{"compound": "CuMgVO4", "space_group": "Cmcm", "system": "interstitial H", "method": "HSE06", "charge-state transition level (0/+) referenced to the VBM [eV]": 0.86, "charge-state transition level (0/+) under the CBM [eV]": 1.78}
{"compound": "ZrCr₂", "space_group": "No. 63", "method": "r2SCAN", "shear modulus G [GPa]": 47.1, "modulus of elasticity in tension [GPa]": 118, "ν": 0.26, "calculated density [g/cm3]": 6.50, "inverse volume compressibility [GPa]": 81.0, "universal anisotropic index": 0.25, "expt.": "ZrCr2 (phase not stated): density 6.8 g/cm³; ZrCr2 (C15, Fd-3m): bulk modulus 162 GPa"}
{"compound": "corundum (alumina)", "system": "substitutional Ge on the Al site", "method": "HSE06", "charge-state transition level (-/+) referenced to the VBM [eV]": 5.60, "charge-state transition level (-/+) under the CBM [eV]": 2.51}
{"compound": "AlGaN₂(010) [Pmc2₁] [wurtzite (10-10)] with a TiN(100) [Fm3̄m] overlayer", "method": "r²SCAN+rVV10", "remark": "this method failed a lab check: work of separation", "interface separation energy [J m-2]": 1.49}
{"compound": "TaIr₅", "space_group": "No. 65", "method": "PBEsol", "D(E) averaged from about 0.4 eV below to about 0.4 eV above EF [states/eV per atom]": 0.657}
{"compound": "thallium chromate (Tl₂CrO₄)", "space_group": "No. 62", "method": "r2SCAN", "energy spacing of the two uppermost valence bands [eV]": 0.00}
{"compound": "Cu₂SnBr₆", "space_group": "No. 148", "system": "at 8 GPa", "method": "vdW-DF2", "remark": "without LO-TO splitting", "highest phonon wavenumber at q = 0 (without LO–TO splitting) [cm^-1]": 193}
{"compound": "GdLuO₃", "space_group": "No. 62", "method": "r2SCAN", "largest local moment [μ_B]": 6.85, "saturation magnetization [T]": 0.00, "lowest energy among non-FM spin configurations, referenced to FM [meV per magnetic atom]": -1}
{"compound": "SrCuTaS₄", "space_group": "No. 11", "system": "holes", "method": "r²SCAN + SOC", "Seebeck coefficient at 900 K and a carrier concentration of 1e+18 cm⁻³ [μV/K]": 798, "Seebeck coefficient at 900 K and a carrier concentration of 1e+19 cm⁻³ [μV/K]": 600, "Seebeck coefficient at 900 K and a carrier concentration of 1e+20 cm⁻³ [μV/K]": 402, "Seebeck coefficient at 900 K and a carrier concentration of 1e+21 cm⁻³ [μV/K]": 210}
{"compound": "Hf₃AuN", "space_group": "No. 63", "method": "r2SCAN", "ε″ (interband, 0.5 eV)": 30, "ε″ (interband, 0.75 eV)": 25, "ε″ (interband, 1 eV)": 28, "ε″ (interband, 1.25 eV)": 24, "ε″ (interband, 1.5 eV)": 18, "ε″ (interband, 2 eV)": 19}
{"compound": "silver thiophosphate (Ag₃PS₄)", "space_group": "No. 31", "system": "substitutional Cl on the S site, site 4b at 0.22 0.66 0.57", "method": "HSE06", "charge-state transition level (-/+) referenced to the VBM [eV]": 1.30, "charge-state transition level (-/+) under the CBM [eV]": 0.94}
{"compound": "ZnCd3P8", "space_group": "P1", "method": "r2SCAN", "formation enthalpy [eV per atom]": -0.22}
{"compound": "Cs₂Sr₂BiAs", "space_group": "No. 99", "method": "r²SCAN+rVV10", "ΔE_hull [meV atom⁻¹]": 19, "cohesive energy [eV per atom]": 2.79, "calculated density [g/cm3]": 4.49, "SOC-corrected formation energy [eV per atom]": -0.945}
{"compound": "Cu2Al2SeS3", "space_group": "C2", "system": "holes", "method": "r²SCAN + SOC", "Seebeck coefficient at 300 K and a carrier concentration of 1e+18 cm⁻³ [μV/K]": 538, "Seebeck coefficient at 300 K and a carrier concentration of 1e+19 cm⁻³ [μV/K]": 344, "Seebeck coefficient at 300 K and a carrier concentration of 1e+20 cm⁻³ [μV/K]": 176, "Seebeck coefficient at 300 K and a carrier concentration of 1e+21 cm⁻³ [μV/K]": 86}
{"compound": "Ti₂CuZn", "space_group": "No. 65", "method": "PET-OMat-S (machine-learned potential)", "V/N [A^3/atom]": 15.1}
{"compound": "ordered Ga₀.₈Al₀.₂N", "space_group": "No. 82", "method": "mTASK", "me* [m₀]": 0.21}